Computed values

Within r2SCAN+rVV10, a neutral vacancy on the Cu sublattice in CuVO4 in Imma (Cu-rich chemical potentials) is found to have a formation energy before relaxation of 6.10 eV and a change in net magnetic moment of 1 μ_B.

A neutral vacancy on the Te sublattice in platinum ditelluride in P-3m1 (Te-rich chemical potentials) was studied in r2SCAN+rVV10, where its formation energy before relaxation equals 2.10 eV and its change in net magnetic moment equals 0.0 μ_B.

A neutral vacancy on the As sublattice in Th3P4-type Th3As4 (As-rich chemical potentials) was studied in r2SCAN+rVV10, where its formation energy before relaxation equals 3.46 eV.

Within r2SCAN meta-GGA, a neutral Sc vacancy in Heusler ScCu2Ga in Fm-3m (Sc-rich) is found to have a formation energy before relaxation of 3.19 eV and a change in net magnetic moment of 0.0 μ_B.

Within r2SCAN meta-GGA, a neutral vacancy on the Sr sublattice in SrGa2As2 in P2/m (1g position, fractional coordinates 0.5, 0, 0.5, Sr-rich chemical potential) is found to have a formation energy before relaxation of 3.19 eV and a change in net magnetic moment of 0.0 μ_B.

A neutral vacancy on the Zn sublattice in Pd5ZnSe in P4/mmm (Zn-rich chemical potentials) was studied in r2SCAN meta-GGA, where its formation energy before relaxation equals 2.78 eV.

A neutral vacancy on the Si sublattice in Nb4CoSi in P4/mcc (Si-rich chemical potentials) was studied in r2SCAN meta-GGA, where its formation energy before relaxation equals 3.71 eV and its change in net magnetic moment equals 0.0 μ_B.

A neutral S vacancy in Mg5Se4S in Immm (S-rich) was studied in r2SCAN meta-GGA, where its formation energy before relaxation equals 4.82 eV and its change in net magnetic moment equals 0.0 μ_B.

Within r2SCAN meta-GGA, a neutral vacancy on the Si sublattice in Ca3SiO in Imma (Si-rich chemical potentials) is found to have a formation energy before relaxation of 3.49 eV and a change in net magnetic moment of 0.0 μ_B.

Within r2SCAN meta-GGA, a neutral Ga vacancy in Ga2Al4O9 in P-3c1 (Ga-rich) is found to have a formation energy before relaxation of 10.89 eV and a change in net magnetic moment of 3 μ_B.

A neutral vacancy on the In sublattice in Ag3In2(PO4)3 in C2/c (In-rich chemical potentials) was studied in r2SCAN meta-GGA, where its formation energy before relaxation equals 8.49 eV.

A neutral vacancy on the F sublattice in ZnAu2F8 in P2_1/c (in the fluorine-rich limit, 4e position at fractional coordinates 0.44, 0.7, 0.28) was studied in r2SCAN meta-GGA, where its formation energy before relaxation equals 2.95 eV and its change in net magnetic moment equals 1 μ_B.

Within r2SCAN meta-GGA, a neutral vacancy on the Ti sublattice in Sr2Bi2Ti2OF2 in I4/mmm (Ti-rich chemical potentials) is found to have a formation energy before relaxation of 2.64 eV and a change in net magnetic moment of 1 μ_B.

Within r2SCAN meta-GGA, a neutral vacancy on the Ag sublattice in Ag2MgSnS4 in P-42m (Ag-rich chemical potentials) is found to have a formation energy before relaxation of 1.29 eV.

A neutral vacancy on the Li sublattice in Li3SmSb2 in P-3m1 (1a position, fractional coordinates 0, 0, 0, lithium-rich environment) was studied in r2SCAN meta-GGA, where its formation energy before relaxation equals 1.34 eV.

Within r2SCAN meta-GGA, a neutral Mn vacancy in L10 MnPd in P4/mmm (Mn-rich) is found to have a formation energy before relaxation of 1.57 eV and a change in net magnetic moment of 4.9 μ_B.